PBEsol run on CdSiN₂ in I-42d, at 10 GPa finished: lowest zone-centre optic mode frequency (negative when imaginary) = 128.8 cm⁻¹, direction-averaged optical dielectric constant = 5.657, mean long-wavelength refractive index = 2.378, birefringence Δn (ne − no) = -0.066